DFT results

orthorhombic Li<sub>2</sub>Co<sub>2</sub>Rh<sub>2</sub>Ga<sub>5</sub> in No. 59 | r2SCAN | bulk modulus 137 GPa
monoclinic Nb<sub>2</sub>Ru<sub>7</sub>Co<sub>3</sub> in No. 6 | SevenNet-0 (machine-learned potential) | bulk modulus 256 GPa
tetragonal La<sub>4</sub>YSb<sub>5</sub> in No. 87 | r²SCAN+rVV10 | bulk modulus 59 GPa
tetragonal Ni<sub>12</sub>GaSn<sub>3</sub> in No. 123 | r2SCAN | bulk modulus 189 GPa
orthorhombic Y<sub>3</sub>CP in No. 63 | r2SCAN | bulk modulus 91 GPa
tetragonal LiPt<sub>5</sub>Cu<sub>2</sub>Zn<sub>2</sub>H<sub>2</sub> in No. 123 | PBEsol | bulk modulus 181 GPa
Cu8Sn in I4/mmm | PET-OMat-S (machine-learned potential) | bulk modulus 126 GPa
BaAgSi2 in Cmcm | r2SCAN | bulk modulus 60 GPa
tetragonal Ti<sub>5</sub>RuZn<sub>4</sub> in No. 123 | r2SCAN | bulk modulus 129 GPa
orthorhombic Ba<sub>3</sub>SnP<sub>4</sub> in No. 62 | r²SCAN+rVV10 | bulk modulus 39 GPa
tetragonal TlAgS in No. 129 | PBEsol | bulk modulus 37 GPa
orthorhombic Ba<sub>4</sub>Y<sub>2</sub>Cu<sub>6</sub>O<sub>13</sub> in No. 69 | r2SCAN | bulk modulus 109 GPa
SbTeSe in C2/m | r²SCAN+rVV10 | bulk modulus 26 GPa
Zn2MnO3 in Cc | r²SCAN+U | bulk modulus 139 GPa
trigonal SrCd<sub>2</sub>Sb<sub>2</sub> in No. 164, on the lattice of SrCd2As2 | MACE-MPA-0 (machine-learned potential) | bulk modulus 78 GPa
monoclinic YSnTe<sub>3</sub> in No. 12 | r²SCAN+rVV10 | bulk modulus 37 GPa
Ir2TiSi in Cmcm | r2SCAN | bulk modulus 249 GPa
monoclinic La<sub>2</sub>Ru<sub>2</sub>B<sub>2</sub>C in No. 12 | r2SCAN | bulk modulus 112 GPa
trigonal RbPtO<sub>6</sub>Br in No. 149 | PBEsol | bulk modulus 58 GPa
monoclinic MgBeZrSiN<sub>4</sub> in No. 7 | r2SCAN | bulk modulus 160 GPa
G-phase Zr<sub>6</sub>Ni<sub>16</sub>Si<sub>7</sub> | r2SCAN | bulk modulus 205 GPa
orthorhombic MnInZrSe<sub>3</sub> in No. 63 | r2SCAN | bulk modulus 33 GPa
monoclinic Li<sub>8</sub>La<sub>4</sub>TiNb<sub>7</sub>O<sub>28</sub> in No. 6 | r2SCAN | bulk modulus 124 GPa
rhombohedral La<sub>6</sub>CoIr<sub>2</sub>Pt in No. 146 | r2SCAN | bulk modulus 49 GPa